Simulation summary

crystal	symmetry	functional	result
C15 ZrV2	-	r²SCAN+rVV10	unit-cell volume (24 atoms) 391.5 Å³
In4N2PAs	#121	PET-OMAD-S (machine-learned potential)	unit-cell volume (Z = 2) 329.6 Å³
Sc4Ni4Si7	#139	r2SCAN	cell volume 845.4 Å³; number of formula units Z 4
Sc5Pb3	#193	r²SCANh	volume of the conventional unit cell (16 atoms) 386.1 Å³; volume per atom 24.13 Å³
FeSbTe	#14	r2SCAN	unit-cell volume 256.3 Å³; number of formula units Z 4; volume per atom 21.36 Å³
LiCuSO4	#82	PBEsol	unit cell volume 168.5 Å³; number of atoms in the cell 14; volume per atom 12.03 Å³
MnFe3B4	#25	MACE-MPA-0 (machine-learned potential)	cell volume (Z = 1) 62.41 Å³; volume per atom 7.802 Å³
Ag6ZnAl	#123	PBE	conventional cell volume 136.8 Å³; number of formula units Z 1
TaPt8	#139	EAM (force field)	unit cell volume 276.5 Å³; number of formula units Z 2
TiNbMoSi6	#3	PET-OMAD-S (machine-learned potential)	volume of the unit cell (9 atoms) 124.1 Å³; volume per atom 13.79 Å³
wurtzite SiGe	P63mc	LDA	conventional cell volume 83.65 Å³; number of formula units Z 2
LuPtSn	#189	r2SCAN	cell volume (Z = 3) 187.1 Å³; volume per atom 20.79 Å³
KFeAgF6	C2	PET-OMat-S (machine-learned potential)	cell volume (18 atoms) 315.4 Å³
huntite-type lanthanum scandium borate	-	r2SCAN	unit-cell volume (hexagonal axes) 667.8 Å³; number of formula units Z 3
V3Ru5	#55	PBEsol	unit cell volume (Z = 2) 211.9 Å³; volume per atom 13.24 Å³
YZr2	#166	MACE-MPA-0 (machine-learned potential)	unit cell volume (hexagonal axes, Z = 3) 231.4 Å³
Cs3PaU2Se6	#12	r²SCAN+rVV10	cell volume 793.0 Å³; number of atoms in the cell 24
Ba3In2As4	#15	r²SCAN+rVV10	volume of the conventional unit cell 1154 Å³; number of atoms in the cell 36
CuCdSb	#216	PBEsol	cell volume V 245.2 Å³; number of atoms in the cell 12
Pb4SSe2Te	Pmmm	PET-OMat-S (machine-learned potential)	unit cell volume 245.0 Å³; number of formula units Z 1; volume per atom 30.62 Å³
GaAl2As3	#31	PET-OMat-S (machine-learned potential)	volume of the unit cell 283.6 Å³; number of formula units Z 2
Ca2CrN3	#2	MACE-MPA-0 (machine-learned potential)	cell volume 165.9 Å³; number of formula units Z 2
TlSbSe2	#227	r²SCAN+rVV10	cell volume V (Z = 16) 1784 Å³
MnRh2TeSe3	#166	r²SCAN+rVV10	volume of the unit cell (hexagonal axes, 42 atoms) 903.0 Å³
TaWIrRh5	#38	PET-OMat-S (machine-learned potential)	cell volume (Z = 2) 233.6 Å³; volume per atom 14.60 Å³
KMnSe2	#15	PBEsol	unit cell volume 423.8 Å³; number of atoms in the cell 16
ZrSi4C5	P3m1	GFN1-xTB (tight binding)	volume of the unit cell (Z = 1) 123.6 Å³
Cd2SnSeS3	#1	PBEsol	volume of the unit cell (Z = 1) 178.6 Å³
NaCuInGaTe4	#82	r2SCAN	cell volume (16 atoms) 515.4 Å³
CsRhTe2	#166	HSE06	unit cell volume (hexagonal axes, 12 atoms) 367.8 Å³; volume per atom 30.65 Å³
ZnSO4 (zinc sulfate)	#216	PBE	cell volume V (24 atoms) 486.2 Å³
Ca2AgInSe4	#121	optB88-vdW	cell volume (16 atoms) 508.8 Å³